First-principles data

Calculations on rhombohedral Na3FeMo2O9 [No. 160] with r2SCAN+U yield a cell volume (hexagonal axes) of 2443 Å³ and a number of atoms in the cell of 180.

With r2SCAN meta-GGA, we obtain for rhombohedral W3Co3Al2 [No. 155] a cell volume (hexagonal axes) of 320.4 Å³, a number of atoms in the cell of 24 and a volume per atom of 13.35 Å³.

With DFT (PBEsol), we obtain for tetragonal Rh8IrAg3Zn12 [No. 139] a cell volume (Z = 2) of 648.0 Å³.

With AM05, we obtain for monoclinic Ca2HfSnO6 [No. 12] a cell volume of 255.6 Å³ and a number of atoms in the cell of 20.

With r2SCAN meta-GGA, we obtain for tetragonal CaC2 (calcium carbide) [No. 139] a cell volume (Z = 2) of 95.58 Å³ and a volume per atom of 15.93 Å³.

With r2SCAN+D3(BJ), we obtain for C3S2 [Cmce] a cell volume of 417.3 Å³ and a number of formula units Z of 4.

With r2SCANh, we obtain for tetragonal NaLiZnCl4 [No. 82] a cell volume of 341.3 Å³ and a number of atoms in the cell of 14.

With DFT (PBE), we obtain for InGaNAs [P3m1] a cell volume of 78.82 Å³, a number of formula units Z of 1 and a volume per atom of 19.71 Å³.

Calculations on monoclinic TlFeCl4 [No. 11] with r2SCAN+U+rVV10 yield a cell volume of 363.6 Å³, a number of formula units Z of 2 and a volume per atom of 30.30 Å³.

With DFT (PBEsol), we obtain for Ir2Ni5Ga [Fmmm] a cell volume (32 atoms) of 375.6 Å³ and a volume per atom of 11.74 Å³.

Calculations on orthorhombic Sn3S [No. 25] with r2SCAN+rVV10 yield a cell volume (4 atoms) of 106.0 Å³ and a volume per atom of 26.49 Å³.

Calculations on Pb3ZrTi2O9 [Pmm2] with r2SCAN meta-GGA yield a cell volume of 203.5 Å³ and a number of formula units Z of 1.

With r2SCAN meta-GGA, we obtain for monoclinic Na3TbEr2S6 [No. 12] a cell volume (Z = 2) of 536.4 Å³.

Calculations on monoclinic SrCaAu2Zn2 [No. 12] with r2SCAN meta-GGA yield a cell volume of 280.3 Å³ and a number of formula units Z of 2.

With SevenNet-l3i5 (machine-learned potential), we obtain for monoclinic NdYTa2O8 [No. 3] a cell volume (Z = 1) of 157.5 Å³ and a volume per atom of 13.12 Å³.

Calculations on α-silicon nitride with SevenNet-0 (machine-learned potential) yield a cell volume of 298.8 Å³ and a number of atoms in the cell of 28.